DFT results

InSnSe$_{3}$ in P$\bar{1}$, triclinic, neutral interstitial tin, pure-element reservoirs, 30-atom supercell by PBEsol -> formation energy -0.73 eV